r2SCAN with HSE06 band edges gives Ge on P's site in β-CdP2 (P43212) (site 8b at 0.19 0.71 0.43) a number of unpaired electrons per defect of charge +1 of 0.00, a number of unpaired electrons per defect of charge 0 of 1 and a number of unpaired electrons per defect of charge -1 of 0.00.

r2SCAN gives AgO6SrTaTi (P21, #4) (NSP calculation) a formation energy per atom of -2.84 eV atom⁻¹.

r2SCAN gives PtS8Ti4 (C2/m, #12) (remark: metallic, and in good metals electrons carry most of the heat) a bulk modulus divided by modulus of rigidity of 1.96, a compressional wave velocity of 5.25 km s⁻¹, a transverse elastic wave velocity vt of 2.89 km s⁻¹, an average sound velocity of 3.22 km s⁻¹, a ΘD of 365 K and a minimum lattice thermal conductivity κ_min of 0.89 W/mK.

r2SCAN with spin–orbit coupling predicts that Co4Ni2Pd3 (C2/m) has an upper limit of the energy product of 223 kJ/m³ and a spin magnetisation of 1.06 T.

HSE06 predicts that Cu2Na3O4 (P21/c, #14) has a theoretical bandgap of 1.84 eV.

r2SCAN gives TiVZn2 (P4/mmm, #123) a volume of 14.5 Å³ per atom.

r2SCAN predicts that Au15Ca2In2 (R-3m, #166) has a resistivity–mean free path product along the worst axis of 19.9 ×10⁻¹⁶ Ω m².

PBEsol gives ordered Sc0.5In0.25Al0.25N (R-3m, #166) (under biaxial strain of +1.5% in the (0001) plane, other dimensions fixed) a theoretical bandgap of 1.31 eV.

r2SCAN+U+rVV10 predicts that PbMoCl6 (C2/c) has a ΔE_hull of 1 meV atom⁻¹, a crystallographic density Dx of 4.18 g/cm3 and a formation energy per atom including spin-orbit coupling of -1.143 eV atom⁻¹.

r2SCAN+rVV10 gives La3SbSe6 (111) (Cmc21, #36) (Sb-terminated, with 2 Se beneath, from the bulk band edges) a surface ionization energy of 5.21 eV.

r2SCAN+rVV10 predicts that GeS2Tl (Pnma, #62) has a S a-axis RMS displacement at 298 K of 0.139 angstrom, a root mean square displacement (RMSD) of S along the crystallographic b axis at 298 K of 0.141 angstrom and an rms thermal displacement of S atoms parallel to c at 298 K of 0.144 angstrom.

rev-vdW-DF2 predicts that AlSCl (P21/m) has a theoretical bandgap of 3.78 eV.

HSE06 with spin–orbit coupling gives Si0.78125Ge0.21875/Si on Si(110) a conduction band offset ΔEc (positive if lower in Si0.78125Ge0.21875) of -0.0556 eV, a valence band offset ΔEv (positive if lower in Si) of 0.240 eV, a theoretical bandgap of Si0.78125Ge0.21875 of 0.938 eV and a theoretical bandgap of Si of 1.12 eV.

r2SCAN predicts that Ba2O3Zn (C2/c, #15) (at a temperature of 300 K) has a κL of 1.9 W/mK, a kL (no isotope scattering) of 1.9 W/mK, a lattice thermal conductivity of a polycrystal with 100 nm grains of 1.5 W/mK, a lattice heat diffusivity of 0.92 mm²/s, a ρc_v of 2.11 MJ/(m³ K) and a heat-capacity-weighted anharmonic phonon linewidth as a percentage of frequency of 4.1.

r2SCAN with spin–orbit coupling gives negative charge carriers (e⁻) in rock-salt strontium monoselenide (Fm-3m, #225) a maximum PF/τ at 300 K of 10 ×10¹⁰ W/(m K² s), a maximum PF/τ at 600 K of 29 ×10¹⁰ W/(m K² s) and a maximum PF/τ at 900 K of 51 ×10¹⁰ W/(m K² s).

r2SCAN predicts that Ni2TeY5 (I4/mcm, #140) has a theoretical band gap in the presence of spin-orbit coupling of 0.00 eV.

HSE06 predicts that the Mg–Al complex (Mg_Hf–Al_Hf) in baddeleyite-type hafnium dioxide (remark: the host may rearrange around Al_Hf–Mg_Hf(-1)) has a net spin magnetic moment ms at defect charge -1 of 0 μ_B.

r2SCAN+D3(BJ) gives a nanosheet of MoSe4Ti (C2/m, #12) (2-layer stack) a cleaving energy of 0.47 J/m².

r2SCAN predicts that IrLiNa2O4 (P2/m, #10) (at a temperature of 300 K) has a heat-carrier mean free path (median) of 16 nm, a v_median of heat-carrying phonons of 3.1 km s⁻¹ and a thermal-conductivity-weighted median phonon lifetime of 5.0 ps.

r2SCAN gives YPd3Au4 (Immm) an elastic constant C44 of 37.7 GPa, an elastic constant C55 of 45.0 GPa and an elastic constant C66 of 59.2 GPa.

r2SCAN with spin–orbit coupling gives CuBS2 (P21) (remark: The undoped crystal's own electrons and holes change the coefficient by 10 μV/K or more up to 10¹⁸ per cm³ at 900 K, and the second set's often at heavier doping and lower temperature too. Those values hang on the gap, and on giving electrons and holes the same relaxation time. r2SCAN usually makes a gap too narrow. HSE06 gives these bands a gap of 1.96 eV) an intrinsic Seebeck coefficient at 600 K with DOS scattering of -726 μV K⁻¹ and an intrinsic Seebeck coefficient at 900 K with DOS scattering of -542 μV K⁻¹.

HSE06 gives O15P5V (P21/m, #11) a theoretical minimum direct energy gap of 1.75 eV.

BEEF-vdW gives BaLa2Pt (R3m, #160) (using the BaLa2Co cell parameters) a theoretical bandgap of 0.00 eV.

r2SCAN+rVV10 with HSE06 band edges predicts that the CdS(110) (F-43m)/PbS(110) (Fm-3m) interface, coincidence cell 2 has a valence band offset ΔEv (positive if lower in PbS) of -1.39 eV and a conduction band offset ΔEc (positive if lower in PbS) of 0.281 eV.